Calculated properties

Task: estimate the HSE result for Al2Ru3Mg3B16 in No. 189.
Answer: calculated energy band gap 0.0 eV

Task: estimate the r2SCAN+rVV10 result for C15H17N5O2 in No. 2.
Answer: distance to the convex hull 220 meV atom⁻¹, cohesive energy of the solid 4.86 eV atom⁻¹ and density ρ 1.41 g/cm3

Task: estimate the GGA-PBEsol result for InPt2Fe in No. 123 (remark: not the ground state).
Answer: enthalpy of formation -0.2 eV atom⁻¹

Q: What does GGA-PBEsol give for FrCsRhF5 in Pmmm (remark: doubtful: the cell and its end members may not have kept one structure)?
A: The E_mix (ref. Fr2RhF5 and Cs2RhF5, both P4/mmm) is 0.028 meV atom⁻¹.

Task: estimate the r²SCAN result for CuInTiSe3 in Cmcm.
Answer: (ρλ)_max (worst transport axis) 885 ×10⁻¹⁶ Ω m²

Task: estimate the r²SCAN result for ScAg4In in P6/mmm.
Answer: 3d-projected local density of states at the Fermi level per eV per scandium atom 1.53, 4d-projected local density of states at the Fermi level per eV per silver atom 0.069, 5s-projected local density of states at the Fermi level per eV per indium atom 0.043 and 5p-projected local density of states at the Fermi level per eV per indium atom 0.71

Task: estimate the r2SCAN+rVV10 result for the BeAl2O4(101) (olivine type)/Ag(111) interface (remark: this method failed a lab check: a work of adhesion's change between two substrates).
Answer: interfacial cleavage energy 0.81 J m⁻², metal–substrate work of adhesion Wa (not exceeding 2σ_metal) 0.81 J m⁻² and contact angle 110 degrees

Q: What does r²SCAN give for Ti4CN3 in Pm-3m?
A: The shear modulus G is 211 GPa, the E-modulus is 509 GPa, the lateral contraction ratio ν is 0.21, the density ρ is 5.30 g/cm3, the bulk modulus is 290 GPa and the Ranganathan–Ostoja-Starzewski anisotropy index is 0.04.

Q: What does r²SCAN give for Ga2ZnNiSr2 in No. 72?
A: The imaginary part of the dielectric constant due to interband transitions at 0.5 eV is 63, the imaginary part of the dielectric constant due to interband transitions at 0.75 eV is 32, the imaginary part of the dielectric constant due to interband transitions at 1 eV is 16, the imaginary part of the dielectric constant due to interband transitions at 1.25 eV is 18, the imaginary part of the dielectric constant due to interband transitions at 1.5 eV is 23 and the imaginary part of the dielectric constant due to interband transitions at 2 eV is 14.

Task: estimate the r²SCAN result for NiSc3C4 in No. 71 (remark: metallic, and in good metals electrons carry most of the heat).
Answer: Wiedemann–Franz electronic thermal conductivity at 300 K 21 W/m-K, ratio of bulk modulus to shear modulus 1.41, longitudinal sound velocity vL 8.94 km/s, S-wave velocity VS 5.40 km/s, average speed of sound 5.97 km/s, Debye temp. 797 K and theoretical minimum κL 2.2 W/m-K

Q: What does HSE give for a zinc-on-magnesium substitution in Rh3MgB in No. 5 (1 of 6 replaced)?
A: The average DOS within approximately ±0.4 eV of the Fermi level is 0.506 states/eV per atom.

Q: What does r2SCAN+rVV10 give for MgCu2SiTe3Se in No. 8?
A: The density ρ is 5.14 g/cm3, the decomposition energy (negative if stable) is 69 meV atom⁻¹ and the cohesive energy of the solid is 3.51 eV atom⁻¹.

Task: estimate the HSE result for MgIn2SnAs4 in Aem2.
Answer: density ρ 4.989 g/cm3, avg. NN distance rNN 2.609 Å, unit-cell edge length a 8.575 Å, b 8.579 Å and c-axis lattice parameter 12.17 Å

Task: estimate the r²SCAN result for the (001) surface plane of RhZrSi in No. 62 (Rh termination above Si).
Answer: surface formation energy 2.3 J m⁻²

Q: What does r²SCAN give for Pd2HfSr in No. 123?
A: The second-order elastic constant C11 is 138 GPa, the second-order elastic constant C12 is 67.3 GPa, the second-order elastic constant C13 is 49.5 GPa, the second-order elastic constant C33 is 133 GPa, the second-order elastic constant C44 is 24.4 GPa and the second-order elastic constant C66 is 40.0 GPa.

Task: estimate the r2SCAN+rVV10 result for TiP2O6F2 in P-3 (at 300 K).
Answer: single-grain lattice thermal conductivity κl (a axis, 100 nm grain) 3.9 W/m-K, lattice thermal conductivity along the b axis within a single 100 nm grain 3.9 W/m-K and κL along c in a single 100 nm grain 0.81 W/m-K

Task: estimate the r2SCAN+rVV10 result for PuScNaCl6 in No. 163.
Answer: conduction-band effective mass parallel to the ab plane 5.8 m_0 and electron mass parallel to the c-axis 48 m_0

Q: What does r2SCAN+rVV10 and HSE06 give for Mn3Cs2S4 in No. 72?
A: The high-frequency dielectric constant ε∞ is 4.30, the ionic contribution to the dielectric constant is 3.13, the optical refractive index is 2.07, the linear birefringence is 0.133, the electronic zero-frequency reflectivity R(0) is 0.122 and the clamped-ion polarisability is 29.0 Å³ per formula unit.

Q: What does r²SCAN give for Zn4RhSc in No. 216?
A: The average net Bader charge per Sc atom is 1.59 e, the average net Bader charge per Rh atom is -0.94 e and the average net Bader charge per Zn atom is -0.16 e.

Q: What does r²SCAN give for Ta2Hf4RbN9 in No. 65?
A: The enthalpy of formation is -1.4 eV atom⁻¹.

Task: estimate the r2SCAN+rVV10 result for Cs3Pm2BiS6 in C2/m.
Answer: 3p orbital population per S atom (occupied states) 4.9 and occupied S 3p band centre relative to the VBM -1.35 eV

Q: What does r2SCAN+rVV10 give for C22H32N8O10PtS4 in No. 2?
A: The distance between the nearest hydrogen and oxygen atoms is 0.97 Å, the distance between the nearest nitrogen and hydrogen atoms is 1.02 Å, the distance between the nearest hydrogen and carbon atoms is 1.07 Å, the distance between the nearest carbon and oxygen atoms is 1.23 Å, the distance between the nearest nitrogen and carbon atoms is 1.35 Å and the distance between the nearest carbon and sulfur atoms is 1.71 Å.

Q: What does r²SCAN give for Rh4ZrLa2Sb3 in No. 115?
A: The Drude plasma frequency is 2.05 eV, the Fermi velocity vF (rms) is 2.13 ×10⁵ m/s, the ρ0λ product is 28.1 ×10⁻¹⁶ Ω m², the lowest plasma frequency ωp is 1.45 eV, the maximum plasma frequency is 2.29 eV and the best-axis ρλ is 22.4 ×10⁻¹⁶ Ω m².

Task: estimate the r²SCAN result for ScHf2TiFe4Sn4 in Pm.
Answer: volume 18 Å³/atom